DFT results

r2SCAN with HSE06 band edges gives the VNi2Ga/4H-SiC(0001) interface (remark: this method failed its lab check) a Schottky barrier Φ_n of 0.79 eV and a Schottky barrier Φ_p of 2.35 eV.
r2SCAN+rVV10 with HSE06 band edges gives 1L MoSSe (Se side down) contacted by Fe(110) (remark: this method failed a lab check: a barrier's change between two contacts, against spectra) a Schottky barrier Φ_n of 0.898 eV and a Schottky barrier Φ_p of 1.05 eV.
r2SCAN+rVV10 with HSE06 band edges gives TiN(001) bonded to CaF2(110) a Schottky barrier Φ_n of 2.50 eV.
r2SCAN with hybrid band edges predicts that a-Ta0.9Al0.1O2.06N0.23 on a GaN substrate (remark: a learned potential made the glass; this method failed a lab check: barrier for electrons) has a conduction band offset (Ta0.9Al0.1O2.06N0.23 relative to GaN) of 1.093 eV.
r2SCAN+rVV10 with HSE06 band edges gives TbHg(111)/In6WO12(0001) (remark: this method failed a lab check: a barrier's change between two metals on one substrate; 4f levels left out) a Schottky barrier Φ_n of -0.212 eV and a Schottky barrier Φ_p of 3.93 eV.
r2SCAN+rVV10 with HSE06 band edges gives LaMg(110)/InSe(0001) (P63/mmc) (remark: this method failed a lab check: a barrier's change between two metals on one substrate) a Schottky barrier Φ_n of 0.59 eV and a Schottky barrier Φ_p of 0.53 eV.
r2SCAN with HSE06 band edges predicts that ScIr2 on O-terminated diamond(111) (remark: this method failed its lab check) has a Schottky barrier Φ_n of 4.23 eV and a Schottky barrier Φ_p of 1.06 eV.
r2SCAN+rVV10 with HSE06 band edges predicts that WB(001)/LiRhO2(0001) (remark: this method failed a lab check: a barrier's change between two metals on one substrate) has a Schottky barrier Φ_n of 2.22 eV and a Schottky barrier Φ_p of 1.16 eV.
r2SCAN+rVV10 with HSE06 band edges predicts that Al(111) bonded to BaF2(110) has a Schottky barrier Φ_n of 2.53 eV.
r2SCAN+rVV10 with HSE06 band edges gives Al(110)/CsHgF3(110) (remark: this method failed a lab check: a barrier's change between two metals on one substrate) a Schottky barrier Φ_n of 0.109 eV and a Schottky barrier Φ_p of 2.22 eV.
r2SCAN+rVV10 with HSE06 band edges predicts that Dy(10-10)/SmSI(0001) (remark: this method failed a lab check: a barrier's change between two metals on one substrate; 4f levels left out) has a Schottky barrier Φ_n of 0.30 eV and a Schottky barrier Φ_p of 2.87 eV.
r2SCAN with HSE06 band edges predicts that the TaNi3/ZnO(0001) interface (remark: this method failed its lab check) has a Schottky barrier Φ_n of -0.71 eV and a Schottky barrier Φ_p of 3.21 eV.
r2SCAN with HSE06 band edges predicts that the BaSi/Si(001) interface, with segregated P (remark: this method failed its lab check) has a Schottky barrier Φ_n of 0.30 eV and a Schottky barrier Φ_p of 0.82 eV.
r2SCAN+rVV10 with HSE06 band edges predicts that 1L α-In2Se3 (tetrahedral In down) contacted by Pd(100) (remark: the sheet didn't stay whole; this method failed a lab check: a barrier's change between two contacts, against spectra) has a Schottky barrier Φ_n of 0.208 eV and a Schottky barrier Φ_p of 1.329 eV.
r2SCAN with HSE06 band edges predicts that the Gd/AlGaAs2(110) interface (remark: this method failed a lab check: a barrier's change between two contacts on one III–V crystal; this method failed a lab check: a barrier's change between two nitrides or other such compounds on Si or Ge; 4f levels left out) has a Schottky barrier Φ_n of 0.76 eV and a Schottky barrier Φ_p of 0.98 eV.
r2SCAN with HSE06 band edges predicts that YIr on Ga2AsSb(110) (remark: this method failed its lab check) has a Schottky barrier Φ_n of 0.14 eV and a Schottky barrier Φ_p of 0.27 eV.
r2SCAN with HSE06 band edges gives the VB/4H-SiC(0001) interface (remark: this method failed its lab check) a Schottky barrier Φ_n of 1.14 eV and a Schottky barrier Φ_p of 1.99 eV.
r2SCAN+rVV10 with HSE06 band edges predicts that ErSb(100)/In4Se3(010) (remark: this method failed a lab check: a barrier's change between two metals on one substrate; 4f levels left out) has a Schottky barrier Φ_n of 0.15 eV and a Schottky barrier Φ_p of 0.47 eV.
r2SCAN+rVV10 with HSE06 band edges gives LuRh2(111)/CaAl4O7(100) (remark: this method failed a lab check: a barrier's change between two metals on one substrate) a Schottky barrier Φ_n of 1.44 eV and a Schottky barrier Φ_p of 4.44 eV.
r2SCAN+rVV10 with HSE06 band edges gives BaAg2(112)/Ag2SiO3(011) (remark: this method failed a lab check: a barrier's change between two metals on one substrate) a Schottky barrier Φ_n of 0.0181 eV and a Schottky barrier Φ_p of 2.00 eV.
r2SCAN with HSE06 band edges gives the YCu2/3C-SiC(110) interface (remark: this method failed its lab check) a Schottky barrier Φ_n of 0.83 eV and a Schottky barrier Φ_p of 1.39 eV.
r2SCAN with HSE06 band edges predicts that the Hf2Ni/Si(001) interface (remark: this method failed its lab check) has a Schottky barrier Φ_n of 0.35 eV and a Schottky barrier Φ_p of 0.77 eV.
r2SCAN+rVV10 with HSE06 band edges gives YSb(100)/Y3Al5O12(100) (remark: this method failed a lab check: a barrier's change between two metals on one substrate) a Schottky barrier Φ_n of 1.79 eV and a Schottky barrier Φ_p of 4.46 eV.
r2SCAN with HSE06 band edges gives the NiGa/InAlP2(001) interface (remark: this method failed a lab check: a barrier's change between two contacts on one III–V crystal; this method failed a lab check: a barrier's change between two nitrides or other such compounds on Si or Ge) a Schottky barrier Φ_n of 1.22 eV and a Schottky barrier Φ_p of 1.01 eV.
r2SCAN with HSE06 band edges predicts that NbN on ZnSe(110) (remark: this method failed a lab check: a barrier's change between two contacts on one III–V crystal; this method failed a lab check: a barrier's change between two nitrides or other such compounds on Si or Ge) has a Schottky barrier Φ_n of 1.18 eV and a Schottky barrier Φ_p of 1.11 eV.
r2SCAN+rVV10 with HSE06 band edges predicts that NbSe2(0001)/CuSbS2(001) (remark: this method failed a lab check: a barrier's change between two metals on one substrate) has a Schottky barrier Φ_n of 0.95 eV and a Schottky barrier Φ_p of 0.69 eV.
r2SCAN+rVV10 with HSE06 band edges predicts that YPd3(110)/LaLuO3(100) (remark: this method failed a lab check: a barrier's change between two metals on one substrate) has a Schottky barrier Φ_n of 3.19 eV and a Schottky barrier Φ_p of 3.37 eV.
r2SCAN with HSE06 band edges gives the YGe/β-Ga2O3(001) interface (remark: this method failed its lab check) a Schottky barrier Φ_n of -0.10 eV and a Schottky barrier Φ_p of 4.28 eV.
r2SCAN with hybrid band edges gives a-In0.6Nb0.4O1.9 on a 4H-SiC substrate (remark: a learned potential made the glass; this method failed a lab check: barrier for electrons) a conduction band offset (In0.6Nb0.4O1.9 relative to 4H-SiC) of -1.008 eV.
r2SCAN with HSE06 band edges gives the TiRh3/Ge(110) interface (remark: this method failed its lab check) a Schottky barrier Φ_n of 0.58 eV and a Schottky barrier Φ_p of 0.07 eV.
r2SCAN with HSE06 band edges predicts that the ZrSi2/SiGe(001) interface has a Schottky barrier Φ_n of 0.64 eV and a Schottky barrier Φ_p of 0.39 eV.
r2SCAN+rVV10 with HSE06 band edges gives Nb3Au(111)/GaGeTe(0001) (remark: this method failed a lab check: a barrier's change between two metals on one substrate) a Schottky barrier Φ_n of 0.81 eV and a Schottky barrier Φ_p of -0.01 eV.